Computed values

## Tl4SiS4 [Cc], point defect Cl_{S}, Wyck. 4a, frac. coords. 0.35 0.35 0.63, most defect-favoring growth limit
r²SCAN+rVV10 with HSE06 band edges results
remark: further charges may be stable
energy of formation for net charge +1 with the electron chemical potential at the VBM: -0.81 eV
energy of formation for net charge -1 with the electron chemical potential at the VBM: 2.90 eV

## orthorhombic CaSnO3, point defect Sb_{Sn}, in the growth limit that most favours this defect
r²SCAN with HSE06 band edges results
remark: further charges may be stable
energy of formation for net charge +1 with the electron chemical potential at the VBM: -3.26 eV
energy of formation for net charge -1 with the electron chemical potential at the VBM: 5.42 eV

## MgAl2O4 [Cmcm], point defect N_{O}, Wyck. 4a, frac. coords. 0 0 0, most defect-favoring growth limit
r²SCAN with HSE06 band edges results
remark: further charges may be stable
energy of formation for net charge 0 with the electron chemical potential at the VBM: 1.82 eV
energy of formation for net charge -1 with the electron chemical potential at the VBM: 4.26 eV

## ScGa3N4 [Cm], point defect H_{i}, in the growth limit that most favours this defect
r²SCAN with HSE06 band edges results
energy of formation for net charge +1 with the electron chemical potential at the VBM: -0.87 eV
energy of formation for net charge -1 with the electron chemical potential at the VBM: 4.61 eV

## orthorhombic Sc2Mo3O12, point defect Zr_{Sc}, in the growth limit that most favours this defect
r²SCAN with HSE06 band edges results
remark: further charges may be stable
energy of formation for net charge +1 with the electron chemical potential at the VBM: -3.29 eV
energy of formation for net charge 0 with the electron chemical potential at the VBM: 0.66 eV

## BaZn3V2O8(OH)2 [R-3m], point defect Li_{Zn}, in the growth limit that most favours this defect
r²SCAN with HSE06 band edges results
remark: further charges may be stable; By its imaginary polar vibration the perfect crystal would distort at 0 K, and these numbers are for the undistorted form
energy of formation for net charge -1 with the electron chemical potential at the VBM: 2.40 eV

## YWN3 [P21/m], C on N's site, site 2e at 0.63 0.25 0.09, in equilibrium with the phases into which the crystal would decompose
r²SCAN with HSE06 band edges results
energy of formation for net charge -1 with the electron chemical potential at the VBM: 3.83 eV

## wurtzite InAs [P63mc], Nd on In's site, in the growth that favours it most
r²SCAN+rVV10 with HSE06 band edges results
energy of formation for net charge 0 with the electron chemical potential at the VBM: 1.81 eV

## Cu2GaAlTe4 [I-4], Ga vacancy, in the growth that favours it most
r²SCAN+rVV10 with HSE06 band edges results
remark: further charges may be stable
energy of formation for net charge 0 with the electron chemical potential at the VBM: 2.16 eV
energy of formation for net charge -1 with the electron chemical potential at the VBM: 2.25 eV
energy of formation for net charge -2 with the electron chemical potential at the VBM: 2.63 eV
energy of formation for net charge -3 with the electron chemical potential at the VBM: 3.37 eV

## Sr2MgBiSb [Cmc21], point defect C_{Sb}, in the growth limit that most favours this defect
r²SCAN+rVV10 with HSE06 band edges results
energy of formation for net charge 0 with the electron chemical potential at the VBM: 3.20 eV
energy of formation for net charge -1 with the electron chemical potential at the VBM: 3.69 eV

## SrAlF5 [P21/c], interstitial H, in the growth that favours it most
r²SCAN with HSE06 band edges results
energy of formation for net charge +1 with the electron chemical potential at the VBM: -3.56 eV
energy of formation for net charge -1 with the electron chemical potential at the VBM: 9.38 eV

## TaI2Cl2 [Immm], point defect H_{i}, in the growth limit that most favours this defect
r²SCAN+rVV10 with HSE06 band edges results
remark: further charges may be stable
energy of formation for net charge +1 with the electron chemical potential at the VBM: 0.61 eV
energy of formation for net charge 0 with the electron chemical potential at the VBM: 1.75 eV
energy of formation for net charge -1 with the electron chemical potential at the VBM: 3.85 eV

## Sr2ZnN2 [I4/mmm], point defect Zn_{N}, in the growth limit that most favours this defect
r²SCAN with HSE06 band edges results
energy of formation for net charge +1 with the electron chemical potential at the VBM: 1.20 eV
energy of formation for net charge 0 with the electron chemical potential at the VBM: 2.50 eV
energy of formation for net charge -1 with the electron chemical potential at the VBM: 4.06 eV
energy of formation for net charge -2 with the electron chemical potential at the VBM: 6.29 eV

## Mg2HgCdSe4 [I-42m], point defect Li_{Hg}, in the growth limit that most favours this defect
r²SCAN+rVV10 with HSE06 band edges results
remark: further charges may be stable
energy of formation for net charge +1 with the electron chemical potential at the VBM: 1.09 eV
energy of formation for net charge 0 with the electron chemical potential at the VBM: 0.98 eV
energy of formation for net charge -1 with the electron chemical potential at the VBM: 1.35 eV

## gamma-Si3N4 [Fd-3m], point defect B_{Si}, Wyck. 8a, frac. coords. 0.12 0.12 0.12, most defect-favoring growth limit
r²SCAN with HSE06 band edges results
energy of formation for net charge +1 with the electron chemical potential at the VBM: 4.31 eV
energy of formation for net charge 0 with the electron chemical potential at the VBM: 4.55 eV
energy of formation for net charge -1 with the electron chemical potential at the VBM: 5.23 eV

## Ba2GaGeN [P21/m], Er on Ba's site, site 2e at 0.2 0.25 0.96, in the growth that favours it most
r²SCAN+rVV10 with HSE06 band edges results
energy of formation for net charge +1 with the electron chemical potential at the VBM: 1.03 eV
energy of formation for net charge 0 with the electron chemical potential at the VBM: 1.40 eV

## Cs2RbInP2 [Ibam], point defect V_{Rb}, in the growth limit that most favours this defect
r²SCAN+rVV10 with HSE06 band edges results
energy of formation for net charge +1 with the electron chemical potential at the VBM: 0.87 eV
energy of formation for net charge 0 with the electron chemical potential at the VBM: 0.82 eV
energy of formation for net charge -1 with the electron chemical potential at the VBM: 1.32 eV

## Zn5Te4S [Imm2], point defect H_{i}, in the growth limit that most favours this defect
r²SCAN+rVV10 with HSE06 band edges results
energy of formation for net charge +1 with the electron chemical potential at the VBM: 0.91 eV
energy of formation for net charge 0 with the electron chemical potential at the VBM: 2.34 eV
energy of formation for net charge -1 with the electron chemical potential at the VBM: 2.81 eV

## orthorhombic BaF2 [Pnma], point defect Cl_{F}, Wyckoff position 4c at (0.47, 0.25, 0.83), growth conditions giving the defect its lowest formation energy
r²SCAN with HSE06 band edges results
energy of formation for net charge +2 with the electron chemical potential at the VBM: -2.05 eV

## K2TeO3 [P-3], Nd on Te's site, in the growth that favours it most
r²SCAN with HSE06 band edges results
remark: further charges may be stable
energy of formation for net charge 0 with the electron chemical potential at the VBM: 2.56 eV
energy of formation for net charge -1 with the electron chemical potential at the VBM: 5.66 eV

## Ga3O3(PO4) [R3m], point defect Mg_{Ga}, in the growth limit that most favours this defect
r²SCAN with HSE06 band edges results
remark: further charges may be stable
energy of formation for net charge 0 with the electron chemical potential at the VBM: 1.83 eV
energy of formation for net charge -1 with the electron chemical potential at the VBM: 3.70 eV

## MgZn2(AsO4)2 [P21/c], point defect Al_{Zn}, in the growth limit that most favours this defect
r²SCAN with HSE06 band edges results
energy of formation for net charge +1 with the electron chemical potential at the VBM: -2.45 eV
energy of formation for net charge -1 with the electron chemical potential at the VBM: 6.18 eV

## C14H10Br2Cu2N4 [C2/c], point defect S_{N}, at (0.07, 0.27, 0.09), Wyckoff 8f, μ_i from equilibrium with the crystal's decomposition phases
r²SCAN+rVV10 with HSE06 band edges results
remark: further charges may be stable
energy of formation for net charge 0 with the electron chemical potential at the VBM: 1.97 eV
energy of formation for net charge -1 with the electron chemical potential at the VBM: 3.57 eV

## AgCu2PSe4 [I-42m], point defect Br_{Se}, in the growth limit that most favours this defect
r²SCAN with HSE06 band edges results
remark: further charges may be stable
energy of formation for net charge +1 with the electron chemical potential at the VBM: 1.95 eV
energy of formation for net charge 0 with the electron chemical potential at the VBM: 1.44 eV
energy of formation for net charge -1 with the electron chemical potential at the VBM: 2.13 eV

## MgCdZn2Te4 [I-42m], point defect V_{Cd}, in the growth limit that most favours this defect
r²SCAN+rVV10 with HSE06 band edges results
energy of formation for net charge +3 with the electron chemical potential at the VBM: 2.04 eV
energy of formation for net charge 0 with the electron chemical potential at the VBM: 2.07 eV
energy of formation for net charge -1 with the electron chemical potential at the VBM: 2.27 eV
energy of formation for net charge -2 with the electron chemical potential at the VBM: 3.22 eV

## As2O5 [P212121], point defect Cl_{O}, 4a site (0.21, 0.22, 0.25), in equilibrium with the host's decomposition products
r²SCAN with HSE06 band edges results
energy of formation for net charge +1 with the electron chemical potential at the VBM: 0.00 eV
energy of formation for net charge -1 with the electron chemical potential at the VBM: 6.43 eV

## Li5ReO6 [C2/m], point defect S_{O}, most favourable growth environment for this defect, position 4i, (x, y, z) = (0.27, 0, 0.73)
r²SCAN with HSE06 band edges results
remark: further charges may be stable
energy of formation for net charge -2 with the electron chemical potential at the VBM: 9.92 eV

## α-Mg2SiO4, point defect Al_{Mg}, Wyckoff position 4c at (0.22, 0.25, 0.49), growth conditions giving the defect its lowest formation energy
r²SCAN with HSE06 band edges results
energy of formation for net charge +1 with the electron chemical potential at the VBM: -3.60 eV
energy of formation for net charge 0 with the electron chemical potential at the VBM: 2.97 eV
energy of formation for net charge -1 with the electron chemical potential at the VBM: 9.81 eV

## orthorhombic Y2TiO5 [Pnma], Cl on O's site, site 4c at 0.49 0.25 0.11, in the growth that favours it most
r²SCAN with HSE06 band edges results
remark: further charges may be stable
energy of formation for net charge +1 with the electron chemical potential at the VBM: -2.53 eV
energy of formation for net charge 0 with the electron chemical potential at the VBM: 1.77 eV

## Mg6ZrO8 [Fm-3m], Al on Zr's site, in the growth that favours it most
r²SCAN with HSE06 band edges results
remark: further charges may be stable; The perfect crystal gains by a distortion that a defect or a carrier set off in another calculation, so it is probably unstable at 0 K, and these numbers are for the undistorted form; Its formation energy is below zero at every Fermi level, so either the crystal takes up this defect in bulk, or a competing phase that would limit it isn't listed
energy of formation for net charge -1 with the electron chemical potential at the VBM: 1.12 eV

## MgGeN2 [I-42d], interstitial H, in the growth that favours it most
r²SCAN with HSE06 band edges results
energy of formation for net charge +1 with the electron chemical potential at the VBM: -0.67 eV
energy of formation for net charge -1 with the electron chemical potential at the VBM: 5.55 eV

## Ag2GaBO4 [I-4], point defect Co_{Ga}, in equilibrium with the competing phases the host would decompose into
r²SCAN with HSE06 band edges results
remark: further charges may be stable
energy of formation for net charge -1 with the electron chemical potential at the VBM: 2.66 eV